Fe2Cd2O7 [Fd-3m] | r2SCAN+U | spin splitting between the valence band edges: 0.31 eV | E_CBM(opposite spin) − E_CBM: 0.47 eV
CeLaBr5 [P21/m] | r2SCAN+U | spin splitting between the valence band edges: 3.16 eV | E_CBM(opposite spin) − E_CBM: 0.08 eV